Calculated properties

* NbTa2ZrSi2 (Cm): PBEsol unit cell volume (Z = 2) 198.1 Å³, volume per atom 16.51 Å³
* CsMgBr3 (P63/mmc): r2SCAN unit cell volume (Z = 2) 331.6 Å³
* BiCuOTe (P4/nmm): PET-OMat-S (machine-learned potential) unit cell volume (Z = 2) 159.7 Å³
* RhTe (P63/mmc): PBEsol unit cell volume 77.89 Å³, number of formula units Z 2, volume per atom 19.47 Å³